Computed values

tetragonal Al$_{3}$N$_{2}$Sb (I$\bar{4}$m2, tetragonal) by hybrid DFT (HSE06) => theoretical band gap 0.00 eV